Computed values

Q: What does HISS give for SrAg2GaSi (space group I4mm)?
A: The volume of the conventional unit cell (Z = 2) is 212.0 Å³.

Q: What does mBEEF give for Hf2Nb4C3 (space group C2/m)?
A: The volume of the conventional unit cell is 259.9 Å³ and the number of formula units Z is 2.

Q: What does PBEsol give for PtSeTeZn (space group P4/mmm)?
A: The volume of the conventional unit cell is 79.26 Å³ and the number of formula units Z is 1.

Q: What does PET-OMat-S (machine-learned potential) give for N<sub>3</sub>TaZr<sub>2</sub> (space group I4/mmm)?
A: The volume of the conventional unit cell (12 atoms) is 140.0 Å³.

Q: What does r2SCAN+D3(BJ) give for Br<sub>2</sub>CY<sub>2</sub> (space group C2/m)?
A: The volume of the conventional unit cell is 236.2 Å³, the number of formula units Z is 2 and the volume per atom is 23.62 Å³.

Q: What does HSE06 give for CsHSn (space group Ama2)?
A: The volume of the conventional unit cell (Z = 4) is 416.1 Å³.

Task: estimate the r2SCAN+U result for CaO<sub>4</sub>ScY (space group P4<sub>1</sub>22).
Answer: volume of the conventional unit cell 405.7 Å³, number of atoms in the cell 28 and volume per atom 14.49 Å³

Q: What does r²SCAN give for Al<sub>2</sub>C<sub>2</sub>Nb<sub>3</sub> (space group P-6m2)?
A: The volume of the conventional unit cell (Z = 1) is 102.5 Å³ and the volume per atom is 14.65 Å³.

Task: estimate the PBE result for Sn3Ge7C2 (space group Cm).
Answer: volume of the conventional unit cell (24 atoms) 531.1 Å³

Q: What does r2SCAN+rVV10 give for AgAl<sub>3</sub>Sb<sub>2</sub>Te<sub>2</sub> (space group Pmc2<sub>1</sub>)?
A: The volume of the conventional unit cell (Z = 2) is 475.7 Å³.

Task: estimate the vdW-DF-cx result for LuSi (space group Cmcm).
Answer: volume of the conventional unit cell 156.3 Å³ and number of atoms in the cell 8

Q: What does r2SCAN+D4 give for CaCu (space group Cmcm)?
A: The volume of the conventional unit cell (Z = 4) is 186.5 Å³.

Task: estimate the HSE06 result for NbRh (space group P4/mmm).
Answer: volume of the conventional unit cell 30.79 Å³ and number of atoms in the cell 2

Q: What does PBEsol give for Ta2MoOs (space group Fm-3m)?
A: The volume of the conventional unit cell (Z = 4) is 255.3 Å³.

Q: What does HSE06+D3(BJ) give for C2H8ClNOGe (space group P-1)?
A: The volume of the conventional unit cell is 314.4 Å³ and the number of atoms in the cell is 28.

Q: What does PBE give for AgNaRb<sub>2</sub>Te<sub>2</sub> (space group P-4m2)?
A: The volume of the conventional unit cell is 213.3 Å³, the number of formula units Z is 1 and the volume per atom is 35.55 Å³.